Calculated properties

DFT (LDA) predicts that AgCl (space group P63mc) has an energy relative to the rocksalt structure of 40.90 meV/atom. DFT-PBE gives ordered Sc0.5Al0.5N (space group P-4m2) (-1.6% biaxial strain in the (001) plane) a lowest optical phonon at the zone centre (negative if imaginary) of 260.0 cm⁻¹. r2SCAN+U gives Tl3Mn2As2F13 (space group C2/m) a theoretical least direct gap of 3.57 eV. r2SCANh predicts that ordered MgSe0.2S0.8 (space group I4/m) has a volume of 18.1 Å³ per atom. PBEsol, for one domain at 0 K predicts that CH2N2 (space group Fdd2) has a size of the longitudinal piezoelectric coefficient d along c of 1.0 pC/N. r2SCAN0 gives Ti2Pt2GeSi (space group P-4m2) (+6.75% shear strain between [001] and [110]) a theoretical smallest direct gap of 2.276 eV. DFT-PBEsol gives CaSiN2 (space group I-42d) a theoretical least direct gap of 4.18 eV. Experiment gives CaSiN2 (orthorhombic, Pbca) an optical gap of 4.16 eV (approximate value, diffuse reflection spectrum). DFT (r2SCAN) predicts that CuMgMn3Ti3O12 (space group P1) has a formation energy of -2.58 eV per atom.